Computed values

r2SCAN+rVV10 run on cubic Ac3 O1 Tl1 (Pm3̄m, No. 221) finished: magnetic moment per formula unit = 0.00 μB
r2SCAN meta-GGA run on Hf2SiC (P63/mmc) finished: magnetic moment per formula unit = 0.00 μB
r2SCAN meta-GGA run on Lu3TlN (Pm-3m) finished: magnetic moment per formula unit = 0.00 μB
r2SCAN meta-GGA run on LiAg (P-6m2) finished: magnetic moment per formula unit = 0.00 μB